When chalcanthite (CuSO4·5H2O) is calculated with r²SCAN, the unit-cell volume (42 atoms) is 356.6 Å³ and the volume per atom is 8.490 Å³.
When La2TaS6 [P21/c] is calculated with r²SCAN, the volume of the unit cell (Z = 2) is 421.4 Å³.
When KIr2Si2 [I4/mmm, #139] is calculated with r²SCAN, the volume of the unit cell is 185.3 Å³ and the number of formula units Z is 2.
When SnGe3O4 [Cmmm] is calculated with GGA-PBE, the unit-cell volume is 227.7 Å³ and the number of formula units Z is 2.
When Li3PaNp2Te6 [C2/m, #12] is calculated with r2SCAN+rVV10, the volume of the unit cell (Z = 2) is 707.5 Å³ and the volume per atom is 29.48 Å³.
We ran PET-OMat-S (machine-learned potential) on AuAg5Sn6 [P-3m1, #164] and found that its conventional cell volume is 290.3 Å³ and its number of atoms in the cell is 12.
When AuIn3O6 [P-1, #2] is calculated with r²SCAN, the unit cell volume (10 atoms) is 123.6 Å³.
We ran rMS-RPBEl on TaNb2Mo5 [I4/mmm, #139] and found that its unit cell volume (16 atoms) is 261.5 Å³ and its volume per atom is 16.34 Å³.
We ran vdW-DF on SBr3 [Cm, #8] and found that its cell volume (16 atoms) is 532.4 Å³ and its volume per atom is 33.28 Å³.
We ran EAM (force field) on MgCu2 [P63/mmc, #194] and found that its unit cell volume (12 atoms) is 182.2 Å³.
We ran GGA-PBEsol on TlSbP2S6 [P21, #4] and found that its unit cell volume (20 atoms) is 469.9 Å³.
We ran GGA-PBEsol on KZnP [P-6m2] and found that its conventional cell volume (3 atoms) is 71.51 Å³.
We ran HSE on In5ScN6 [P31m] and found that its volume of the unit cell (Z = 1) is 183.1 Å³.
We ran r²SCAN on Y4Ta2Si3C3 [C2/c, #15] and found that its cell volume (Z = 4) is 839.5 Å³.
When AuInO2 [P3m1, #156] is calculated with GGA-PBEsol, the unit cell volume is 66.02 Å³ and the number of formula units Z is 1.
When ScGa3Al2N6 [P3m1, #156] is calculated with r²SCAN, the unit cell volume (12 atoms) is 138.5 Å³.
When Al4CO3S [Cmc21, #36] is calculated with r²SCAN, the volume of the unit cell (Z = 4) is 485.6 Å³ and the volume per atom is 13.49 Å³.
We ran GGA-PBEsol on palladium tetrachloride [I41md, #109] and found that its volume of the conventional unit cell is 435.7 Å³ and its number of formula units Z is 4.
We ran PET-OMat-S (machine-learned potential) on Zr2Pd2AlSb [I-42d, #122] and found that its unit cell volume is 500.6 Å³ and its number of formula units Z is 4.
We ran GGA-PBE on Ti3Rh5 [Pbam] and found that its cell volume V (16 atoms) is 234.0 Å³ and its volume per atom is 14.62 Å³.
We ran HSE on HfNbAg [P4/nmm, #129] and found that its volume of the conventional unit cell (Z = 2) is 114.0 Å³.
When YSc2GaN4 [R-3m, #166] is calculated with r²SCAN, the conventional cell volume (hexagonal axes, Z = 3) is 281.3 Å³.
We ran r2SCAN+U on Ba2Co2O5 [Pmma, #51] and found that its unit cell volume (Z = 2) is 293.4 Å³ and its volume per atom is 16.30 Å³.
When beryllium sulfate [F-43m, #216] is calculated with MACE-MPA-0 (machine-learned potential), the volume of the unit cell is 360.1 Å³ and the number of formula units Z is 4.
When TmPtAl [P-62m, #189] is calculated with GGA-PBE, the cell volume V is 174.0 Å³, the number of formula units Z is 3 and the volume per atom is 19.33 Å³.
We ran GGA-PBE on Sc6Co16Si7 [Fm-3m, #225] and found that its cell volume V is 1476 Å³ and its number of formula units Z is 4.
We ran GGA-PBE on CrZnTe2 [R-3m] (remark: not the ground state) and found that its conventional cell volume (hexagonal axes) is 290.4 Å³ and its number of atoms in the cell is 12.
When LiMg3Ti7PO16 [P1, #1] is calculated with r2SCAN+U, the unit-cell volume (28 atoms) is 303.8 Å³.
When Pt4AgBi [F-43m, #216] is calculated with r²SCAN, the cell volume is 435.6 Å³ and the number of atoms in the cell is 24.
When Sr2CoMoO6 [R-3, #148] is calculated with r2SCAN+rVV10, the unit cell volume (hexagonal axes) is 363.6 Å³ and the number of atoms in the cell is 30.
When Ti3Zn2Al2 [Cmmm, #65] is calculated with GGA-PBEsol, the unit cell volume is 213.1 Å³, the number of formula units Z is 2 and the volume per atom is 15.22 Å³.
We ran r²SCAN on La2MgAl2S7 [P21, #4] and found that its unit-cell volume is 586.8 Å³, its number of atoms in the cell is 24 and its volume per atom is 24.45 Å³.